DFT results

magnesium aluminum germanide (Mg2Al3Ge) (R-3m, #166)
functional: r²SCAN
reflectivity at 450 nm: 80 %
reflectivity at 550 nm: 79 %
reflectivity at 633 nm: 79 %
reflectivity at 650 nm: 79 %

nickel gallium germanide (Ni2GaGe2) (Pmmn, #59)
functional: r²SCAN
Ni 3d PDOS at E_F (states/eV/Ni atom): 0.32
Ga 4s PDOS at E_F (states/eV/Ga atom): 0.076
Ga 4p PDOS at E_F (states/eV/Ga atom): 0.13
Ge 4s PDOS at E_F (states/eV/Ge atom): 0.085
Ge 4p PDOS at E_F (states/eV/Ge atom): 0.18

Hg2CdSeS2 (Cmc21)
functional: r²SCAN+rVV10
hole effective mass along b: 0.81 m_0
hole mass along the a-axis: 1.0 m_0
hole effective mass along the c axis: 1.3 m_0

cesium copper cadmium oxide (CsCuCdO2) (P2/c, #13)
functional: r²SCAN
electron DOS effective mass: 0.95 m_0
CB effective density of states at room temperature: 2.3e+19 per cm³
energy difference between the first and second conduction bands: 1.01 eV
effective mass of a hole (m*_h): 2.6 m_0
m_h* (DOS): 3.1 m_0
valence band effective density of states N_v at room temperature: 1.4e+20 per cm³

Zn2SnSe4 (I-42m), at 300 K
functional: r²SCAN+rVV10
cubic force at classical thermal amplitudes (% of harmonic): 19
four-phonon percentage of the total scattering rate of heat-carrying phonons: 10
percentage of lattice thermal conductivity from wave-like tunnelling: 1

gallium aluminum nitride (GaAl3N4) (Cm, #8)
functional: r²SCAN
principal component of the electric field gradient at the gallium site: 1.07 ×10²¹ V/m²
η_Q(Ga): 0.29
magnitude of the Ga quadrupole coupling constant: 4.42 MHz
highest NQR transition frequency for Ga: 2.24 MHz

intermetallic LiLuNiPb (F-43m, #216)
functional: LDA
electron effective mass: 0.67 m_0

CrY2SbO7 (Imma, #74)
functional: r²SCAN+U
Y-projected ⟨ω_ph⟩: 172 1/cm
Cr-projected ⟨ω_ph⟩: 311 1/cm
Sb-projected ⟨ω_ph⟩: 254 1/cm
O-projected ⟨ω_ph⟩: 454 1/cm

barium yttrium aluminum oxide (Ba2YAlO5) (P2_1/m, #11)
functional: r²SCAN
volumetric mass density: 5.40 g/cc
energy relative to the most stable decomposition products: -6 meV atom⁻¹
cohesive energy per atom: 6.23 eV atom⁻¹

calcium nickel rhodium silicide (Ca2Ni3RhSi4) (P-4m2, #115)
functional: r²SCAN
real part ε_1 of the complex permittivity for 633 nm light: -5.8
Im(ε) at 633 nm: 15

Y2Cu5Zn5 (Pmmm)
functional: r²SCAN
Y 4d PDOS at E_F (states/eV/Y atom): 1.24
Cu 3d PDOS at E_F (states/eV/Cu atom): 0.11
Zn 3d PDOS at E_F (states/eV/Zn atom): 0.013

SrWO4 (strontium tungstate) (P2/c, #13)
functional: PBE0
computed band-gap energy: 5.44 eV

VTi3C2N2 (P4mm, #99)
functional: optB86b-vdW
DOS within ~0.2 eV of E_F: 0.393 states/eV per atom

ZnGa2S4 (zinc thiogallate) (P-42m, #111), valence-band holes
functional: HSE06 with spin–orbit coupling
S at carrier concentration 1e+18 cm⁻³ and T = 900 K: 792 uV/K
S at carrier concentration 1e+19 cm⁻³ and T = 900 K: 593 uV/K
S at carrier concentration 1e+20 cm⁻³ and T = 900 K: 396 uV/K
S at carrier concentration 1e+21 cm⁻³ and T = 900 K: 209 uV/K

intermetallic Mg2ZrTi (P4mm, #99)
functional: r²SCAN
principal component of the electric field gradient at the zirconium site: -3.71 ×10²¹ V/m²
η_Q(Zr): 0.00
magnitude of the Zr quadrupole coupling constant: 15.8 MHz
highest NQR transition frequency for Zr: 4.74 MHz
principal component of the electric field gradient at the titanium site: -0.48 ×10²¹ V/m²
η_Q(Ti): 0.00

SnMgK2Po4 (I-42m, #121)
functional: r²SCAN+rVV10 shifted to the HSE06 gap
computed absorption onset relative to the band gap: 0.79 eV
direct absorption onset at α = 10 μm⁻¹: 2.10 eV
direct optical absorption coefficient α at λ = 589 nm: 11 per μm
limiting efficiency of a 0.5-micrometre-thick solar cell based on the direct absorption spectrum: 14.2 %

PrP3O9 (C2221)
functional: r²SCAN
electron DOS effective mass: 0.64 m_0
CB effective density of states at room temperature: 1.3e+19 per cm³
energy difference between the first and second conduction bands: 0.32 eV
effective mass of a hole (m*_h): 3.6 m_0
m_h* (DOS): 8.8 m_0
valence band effective density of states N_v at room temperature: 6.6e+20 per cm³

rubidium sodium silver arsenide (RbNaAgAs) (P2_1/m, #11)
functional: r²SCAN+rVV10
electron effective mass m_e* along the b direction: 0.14 m_0
electron effective mass in a direction tilted 17 degrees from the a axis: 0.66 m_0
electron mass 17° off the ab-plane normal: 0.92 m_0

Y4Al2O9 (YAM) (P2_1/c, #14), at 300 K
functional: r²SCAN
phonon frequency at 50% of cumulative κ_lat (grain size 100 nm): 67 1/cm
phonon frequency at 90% of cumulative κ_lat (grain size 100 nm): 291 1/cm

intermetallic Sc2Cu2Bi (P4/mbm, #127)
functional: r²SCAN
bismuth 6p occupation number per atom: 4.0
mean energy of the filled bismuth 6p states measured from the Fermi level: -3.41 eV

C10H15As5Cu2FeI2 (P-1, #2)
functional: r²SCAN with spin–orbit coupling
spin splitting of the valence band: 0.00 meV
spin-splitting parameter α of the valence band: 0.00 eV Å
conduction-electron spin splitting: 0.00 meV
spin-splitting strength α in the conduction band: 0.00 eV Å

intermetallic ErNiAl4 (Cmcm, #63)
functional: r²SCAN
volume: 16.8 Å³/atom

TbHg (110) (Pm-3m)/CdTe (110) (F-43m)
functional: r²SCAN+rVV10
d_min (film–substrate): 2.76 Å
interface dipole potential: -0.55 eV

KCuPO4 (potassium copper phosphate) (Pbca, #61)
functional: r²SCAN
magnetic moment: 0.00 Bohr magnetons per atom